First-principles data

* monoclinic Sn$_{4}$SiSe$_{6}$ in Cc, no. 9: r²SCAN+rVV10 principal EFG component V$_{zz}$ at the Si site -1.46 ×10²¹ V/m², EFG asymmetry (Si) 0.56
* Mn3Ni2RhP3 in Amm2: r²SCAN principal EFG component V$_{zz}$ at the Ni site -1.69 ×10²¹ V/m², EFG asymmetry (Ni) 0.00, Ni quadrupolar coupling magnitude 6.63 MHz, highest zero-field quadrupole resonance frequency of the Ni nuclei 3.32 MHz, principal EFG component V$_{zz}$ at the Rh site -1.85 ×10²¹ V/m², EFG asymmetry (Rh) 0.66
* tetragonal CaPt$_{2}$Al$_{9}$ in I4$_{1}$/amd, no. 141: r²SCAN principal EFG component V$_{zz}$ at the Ca site -0.34 ×10²¹ V/m², EFG asymmetry (Ca) 0.00, Ca quadrupolar coupling magnitude 0.339 MHz, highest zero-field quadrupole resonance frequency of the Ca nuclei 0.073 MHz
* tetragonal Ca$_{5}$Zn$_{2}$Al in I4/mcm, no. 140: r²SCAN principal EFG component V$_{zz}$ at the Zn site -1.58 ×10²¹ V/m², Zn quadrupolar coupling magnitude 4.67 MHz, highest zero-field quadrupole resonance frequency of the Zn nuclei 1.28 MHz, principal EFG component V$_{zz}$ at the Al site 0.81 ×10²¹ V/m², EFG asymmetry (Al) 0.00